We ran Stillinger-Weber (force field) on Cd2Hg3Se5 (R3m) and found that its unit cell volume (hexagonal axes) is 838.8 Å³ and its number of atoms in the cell is 30. We ran PET-OMat-S (machine-learned potential) on Ti2CSn MAX phase (P63/mmc) and found that its conventional cell volume (Z = 2) is 120.5 Å³ and its volume per atom is 15.06 Å³. When orthorhombic LaAu (Cmcm) is calculated with r2SCAN, the unit cell volume (Z = 4) is 221.3 Å³. We ran HSE06+D3 on C12H12Br2Cl2CuN2 (P-1) and found that its volume of the conventional unit cell (Z = 1) is 381.9 Å³. We ran PBEsol on SrCuSeF (P4/nmm) and found that its unit cell volume is 141.2 Å³ and its number of atoms in the cell is 8. We ran r2SCAN on orthorhombic Mn$_6$Rh$_5$Pd (Cmmm) and found that its cell volume is 337.3 Å³, its number of atoms in the cell is 24 and its volume per atom is 14.05 Å³. We ran r²SCAN+rVV10 on monoclinic Li$_4$CuAgSb$_2$ (P2/m) and found that its unit-cell volume (16 atoms) is 299.2 Å³ and its volume per atom is 18.70 Å³. We ran PBE on rhombohedral InAlZnO$_4$ (R3m) and found that its conventional cell volume (hexagonal axes) is 244.0 Å³ and its number of formula units Z is 3. We ran PBE on cubic TiCo$_2$Hg (Fm-3m) and found that its unit cell volume (16 atoms) is 222.5 Å³ and its volume per atom is 13.91 Å³. When rhombohedral FrRbI$_2$ (R-3m) is calculated with r²SCAN+rVV10, the cell volume V (hexagonal axes) is 647.3 Å³ and the number of atoms in the cell is 12. We ran PET-OMat-S (machine-learned potential) on half-Heusler NbFeSb and found that its unit cell volume (Z = 4) is 211.9 Å³ and its volume per atom is 17.65 Å³. When FeCoIrZn (F-43m) is calculated with r2SCAN, the unit cell volume is 201.8 Å³ and the number of atoms in the cell is 16. We ran r2SCAN on rhombohedral Fr$_4$ZnAsP (R3m) and found that its conventional cell volume (hexagonal axes) is 982.6 Å³ and its number of atoms in the cell is 21. We ran r²SCAN+rVV10 on (PH4)(PHF2)2(PO2F2) (C2) and found that its cell volume (36 atoms) is 446.8 Å³. We ran r2SCAN on orthorhombic EuTl$_2$Sn (Cmcm) and found that its unit cell volume is 455.2 Å³ and its number of formula units Z is 4. We ran PBEsol on Ba5Ta4O15 (P-3m1) and found that its conventional cell volume is 338.8 Å³ and its number of atoms in the cell is 24. When orthorhombic Nb$_{10}$V$_{14}$GaSn$_7$H$_2$ (Pmmm) is calculated with r2SCAN, the volume of the conventional unit cell is 549.4 Å³ and the number of formula units Z is 1. We ran PBE on rhombohedral Ru$_2$CoNiSi$_8$ (R3m) and found that its unit cell volume (hexagonal axes, Z = 3) is 507.3 Å³. When KScZr2O6 (P4/mmm) is calculated with SevenNet-l3i5 (machine-learned potential), the volume of the conventional unit cell is 140.3 Å³, the number of atoms in the cell is 10 and the volume per atom is 14.03 Å³. When rhombohedral CsNaPb$_2$F$_6$ (R3) is calculated with PBE, the volume of the conventional unit cell (hexagonal axes) is 620.6 Å³ and the number of formula units Z is 3. When tetragonal MgBePbGeP$_4$ (I-4) is calculated with SG4, the unit cell volume (Z = 2) is 335.9 Å³ and the volume per atom is 20.99 Å³. When triclinic Ta$_2$VRu$_3$Co$_3$Pt$_3$ (P-1) is calculated with HSEsol, the cell volume V is 157.8 Å³ and the number of atoms in the cell is 12. We ran PBEsol on Ag2BiTlSe4 (C2/m) and found that its unit cell volume (16 atoms) is 369.0 Å³. We ran r2SCAN on monoclinic RbNb$_3$O$_8$ (P2$_1$/m) and found that its unit cell volume is 379.7 Å³ and its number of atoms in the cell is 24. We ran MACE-MPA-0 (machine-learned potential) on cubic CrCu$_3$ (Fm-3m) (remark: not the ground state) and found that its unit cell volume is 205.1 Å³ and its number of formula units Z is 4. We ran PBEsol on Zr2N2Te (P-3m1) and found that its unit cell volume (Z = 1) is 81.76 Å³ and its volume per atom is 16.35 Å³. When cubic Li$_3$TaSe$_4$ (P-43m) is calculated with rSCAN, the volume of the unit cell is 248.5 Å³, the number of atoms in the cell is 8 and the volume per atom is 31.06 Å³. When monoclinic HfNb$_2$MoC$_4$ (P2/m) is calculated with r²SCAN+SOC, the volume of the unit cell is 90.13 Å³, the number of atoms in the cell is 8 and the volume per atom is 11.27 Å³. When trigonal LuYO$_3$ (P3m1) is calculated with MACE-MPA-0 (machine-learned potential), the volume of the conventional unit cell (5 atoms) is 66.34 Å³ and the volume per atom is 13.27 Å³. When orthorhombic Pb$_2$InNbO$_6$ (Amm2) is calculated with PBEsol, the unit cell volume is 286.9 Å³ and the number of atoms in the cell is 20. We ran r2SCAN on monoclinic Ti$_5$VC$_3$ (C2/m) and found that its volume of the unit cell (36 atoms) is 459.4 Å³ and its volume per atom is 12.76 Å³. When orthorhombic BaPbHf$_2$O$_6$ (Amm2) is calculated with MACE-MPA-0 (machine-learned potential), the unit-cell volume (Z = 2) is 295.0 Å³.